First-principles data

When monoclinic Mg4PdSb (space group C2/c, No. 15) is calculated with r²SCAN, the DOS at the Fermi level (SOC included) is 0.27 per eV per atom.
We ran r²SCAN on the (10-10) surface of PrPdZn (space group P-62m) (ending in Pr over Pd) and found that its surface energy per unit area is 1.26 J/m2.
We ran r2SCAN+rVV10 with HSE06 band edges on Fm-3m CsF (100) covered by Fm-3m LiCl (100) and found that its VBM of the film relative to the substrate is 0.08 eV and its CBM of the film relative to the substrate is 0.62 eV.
When triclinic Pb2VO2F5 (space group P-1, No. 2) is calculated with r²SCAN, the phonon free energy at 50 K is 48 meV/atom, the phonon free energy at 100 K is 45 meV/atom, the phonon free energy at 200 K is 28 meV/atom, the phonon free energy at 298 K is 2 meV/atom, the phonon free energy at 600 K is -116 meV/atom and the phonon free energy at 1000 K is -330 meV/atom.
We ran r²SCAN on hexagonal Zr5Sn4 (space group P63/mcm, No. 193) and found that its DOS at the Fermi level (SOC included) is 0.48 per eV per atom.
When zirconium on the scandium site (Zr_Sc) in monoclinic Sm2CoScO6 (space group P21/c, No. 14) (Δμ at the growth limit of lowest defect ΔH_f) is calculated with r2SCAN with HSE06 band edges (remark: further charges may be stable), the formation energy in the +1 charge state with the Fermi level at the valence band maximum is -1.90 eV.
We ran r2SCAN+rVV10 on triclinic K2GeTe3 (space group P-1, No. 2) and found that its nearest-neighbour bond length d(Ge–Te) is 2.54 Å and its nearest-neighbour bond length d(K–Te) is 3.48 Å.
We ran r²SCAN on Ca3Ag7Zn2 (space group R-3m) and found that its G-modulus is 17.9 GPa, its modulus of elasticity in tension is 49.5 GPa, its Poisson ratio (ν) is 0.38, its mass per unit volume is 6.75 g/cm^3, its bulk modulus is 67.7 GPa and its universal elastic anisotropy index is 0.73.
When monoclinic RhRuSe4 (space group P21/c, No. 14) is calculated with r²SCAN, the occupation n_4d per Rh atom is 8.1, the rhodium 4d band centre (filled states only, Fermi level at zero) is -3.46 eV, the occupation n_4d per Ru atom is 7.2, the ruthenium 4d band centre (filled states only, Fermi level at zero) is -3.01 eV, the occupation n_4p per Se atom is 4.1 and the selenium 4p band centre (filled states only, Fermi level at zero) is -5.05 eV.
When orthorhombic Ba2GaAl3 (space group Pmm2, No. 25) is calculated with r²SCAN, the unscreened plasma frequency is 1.60 eV, the Fermi velocity v_F (rms) is 2.64 ×10⁵ m/s, the interconnect figure of merit ρλ is 60.9 ×10⁻¹⁶ Ω m², the minimum plasma frequency is 0.89 eV, the maximum plasma frequency is 1.88 eV and the ρλ product along the best axis is 44.7 ×10⁻¹⁶ Ω m².
When rhombohedral AlSiTe (space group R-3m, No. 166) (for T = 600 K) is calculated with r2SCAN+rVV10, the κ_ph is 10 W m⁻¹ K⁻¹, the isotopically pure lattice thermal conductivity is 10 W m⁻¹ K⁻¹, the lattice thermal conductivity κ_L for 100 nm grains is 6.1 W m⁻¹ K⁻¹, the phonon thermal diffusivity is 6.7 mm²/s, the C_V/V is 1.48 MJ/(m³ K) and the specific-heat-weighted anharmonic phonon linewidth in percent of frequency is 1.2.
When C4H6N4O4 (space group R-3) is calculated with rVV10 (remark: without LO-TO splitting), the maximum zone-center phonon frequency (no LO-TO splitting) is 3407 cm^-1.
When the (116) surface of Nb4MoMn (space group P4/mmm) (no spin) is calculated with r²SCAN, the WF is 3.71 eV.
We ran HSE on the sulfur self-interstitial (S_i) in tetragonal AgCu2PS4 (space group I-42m, No. 121) and found that its (+1/0) charge transition level above the VBM is 0.47 eV, its (+1/0) charge transition level below the CBM is 2.06 eV, its (0/−2) charge transition level above the VBM is 2.12 eV and its (0/−2) charge transition level below the CBM is 0.42 eV.
When a-Ta0.5Bi0.3Ti0.2O2.1 is calculated with r2SCAN+rVV10 (remark: a learned potential made the glass; this method failed its lab check; its conductivities tend to be low), the thermal conductivity (Allen-Feldman, 600 K) is 0.788 W m⁻¹ K⁻¹.
We ran r²SCAN on monoclinic Sr3Zn3Al (space group C2/m, No. 12) and found that its μ_0M is 0.017 T and its spin polarization at E_F is -2 %.